* PrZnSbO (P4/nmm): DFT (PBEsol) cell volume 157.4 Å³, number of atoms in the cell 8, volume per atom 19.67 Å³
* Sr4GeSiB4O14 (P1): r2SCAN meta-GGA cell volume 284.9 Å³, number of formula units Z 1
* KLaZr2O6 (P4/mmm): SevenNet-0 (machine-learned potential) cell volume 145.9 Å³, number of atoms in the cell 10, volume per atom 14.59 Å³
* stannite-type Cu2CdSnTe4: r2SCAN meta-GGA cell volume (16 atoms) 483.8 Å³
* Ba2ThZrO6 (C2/m): r2SCAN meta-GGA cell volume 330.8 Å³, number of atoms in the cell 20
* ScHgIn2 (P4/mmm): r2SCAN meta-GGA cell volume 88.24 Å³, number of formula units Z 1
* VPd2Zn (Fmmm): r2SCAN meta-GGA cell volume 229.5 Å³, number of formula units Z 4
* BeGa2SiN4 (I-42m): PET-OMat-S (machine-learned potential) cell volume 160.9 Å³, number of atoms in the cell 16
* wurtzite lithium chloride: DFT (PBEsol) cell volume (Z = 2) 80.47 Å³
* Pt (platinum): r2SCAN meta-GGA cell volume 61.34 Å³, number of atoms in the cell 4
* CaV2O6 (calcium metavanadate) (C2/m): DFT (PBEsol) cell volume (Z = 2) 261.6 Å³
* Hf2ZrNbO8 (P2): r2SCAN meta-GGA cell volume 165.6 Å³, number of atoms in the cell 12
* V7Ir (I4/mmm): r2SCAN meta-GGA cell volume 211.0 Å³, number of formula units Z 2
* CsRb3Br8 (Cm): optPBE-vdW cell volume (24 atoms) 1032 Å³
* Ga2AlP3 (Imm2): PET-OMat-S+D3(BJ) (machine-learned potential) cell volume (12 atoms) 242.4 Å³
* c-Zr3N4 (I-43d): BEEF-vdW cell volume 315.0 Å³, number of formula units Z 4
* Mo3SnS7Te (P3m1): HSE06+D3(BJ) cell volume 221.2 Å³, number of atoms in the cell 12
* WSe3 (tungsten triselenide) (Pm-3m): DFT (PBEsol) cell volume 116.9 Å³, number of formula units Z 1
* LiAg5In2Al4Se12 (I-4): r2SCAN+D3(BJ) cell volume (48 atoms) 1203 Å³
* corundum-type vanadium trioxide: r2SCAN+D3(BJ) cell volume (hexagonal axes) 297.3 Å³, number of atoms in the cell 30
* Li2CaHfF8 (I-4): HSE06 hybrid DFT cell volume (24 atoms) 275.8 Å³, volume per atom 11.49 Å³
* VNi6Bi (P4/mmm): DFT (PBEsol) cell volume (8 atoms) 97.01 Å³
* Li3PO4 (trilithium phosphate) (I-42m): DFT-LDA cell volume 148.2 Å³, number of formula units Z 2
* P2Se3 (diphosphorus triselenide) (P2_1/m): r2SCAN+rVV10 cell volume 231.9 Å³, number of formula units Z 2
* Ti2MoPt (Fm-3m): EAM (force field) cell volume 265.3 Å³, number of formula units Z 4, volume per atom 16.58 Å³
* Pd8Cu3 (C2/m): PET-OMat-S (machine-learned potential) cell volume 317.8 Å³, number of formula units Z 2
* TiFeCuIn (F-43m): AM05 (remark: not the ground state) cell volume 228.8 Å³, number of formula units Z 4
* NbPdPt6 (Fmmm): r2SCAN meta-GGA cell volume (Z = 4) 493.1 Å³, volume per atom 15.41 Å³
* Sc3RuC4 (Immm): r2SCAN meta-GGA cell volume 184.1 Å³, number of atoms in the cell 16
* MgBeS4 (P2_1/c): r2SCAN meta-GGA cell volume 197.8 Å³, number of atoms in the cell 12
* delta-Pd2Al3: DFT (PBEsol) cell volume (5 atoms) 78.93 Å³
* TiWGe2 (Pmm2): PET-OMat-S (machine-learned potential) cell volume (Z = 1) 63.59 Å³